We ran DFT-HSE06 on the (100) facet of Mg$_2$AgAlS$_4$ (space group I-42m) (14.2 Å thick film) and found that its nearest-neighbor distance averaged over all atoms is 2.312 angstrom, its slab thickness d between the centres of the outermost atoms is 14.41 angstrom and its closest atom–atom distance is 2.175 angstrom.

When the (100) facet of Ti$_3$GaAl$_2$ (space group C2/m) (16.9 Å thick film) is calculated with DFT-r2SCAN, the nearest-neighbor distance averaged over all atoms is 2.773 angstrom, the slab thickness d between the centres of the outermost atoms is 15.62 angstrom and the closest atom–atom distance is 2.713 angstrom.

We ran DFT-r2SCAN on the (10-10) surface of BaTiBi3 (space group P63/mmc) (19.5 Å film) and found that its nearest-neighbor distance averaged over all atoms is 3.020 angstrom, its slab thickness d between the centres of the outermost atoms is 17.82 angstrom and its closest atom–atom distance is 2.843 angstrom.

When the (11-20) surface of AgInSe2 (space group R-3m) (5.9 Å film) is calculated with DFT-r2SCAN, the nearest-neighbor distance averaged over all atoms is 2.652 angstrom, the slab thickness d between the centres of the outermost atoms is 3.996 angstrom and the closest atom–atom distance is 2.594 angstrom.

We ran DFT-r2SCAN on LaCuSe (space group P4/nmm) (in the LaAuSe lattice) and found that its nearest-neighbor distance averaged over all atoms is 3.053 angstrom and its ⟨d$_{NN}$⟩ (Cu site, 10-fold coordination) is 3.412 angstrom.

When MgIrZn$_2$O$_6$ (space group R3) is calculated with DFT-r2SCAN (remark: doubtful), the nearest-neighbor distance averaged over all atoms is 1.956 angstrom, the minimum first-shell distance around Ir is 1.937 angstrom and the distance from iridium to the furthest atom in its first coordination sphere is 1.946 angstrom.

When W2CrFe (space group Fm-3m) (on the lattice of Ta2CrFe) is calculated with DFT-r2SCAN, the nearest-neighbor distance averaged over all atoms is 2.644 angstrom and the ⟨d$_{NN}$⟩ (W site, 8-fold coordination) is 2.644 angstrom.

When In$_4$GeBi$_2$Te (space group I-42m) (in the In$_4$GeSb$_2$Te lattice) is calculated with DFT-r2SCAN, the nearest-neighbor distance averaged over all atoms is 2.706 angstrom and the ⟨d$_{NN}$⟩ (Bi site, 4-fold coordination) is 2.857 angstrom.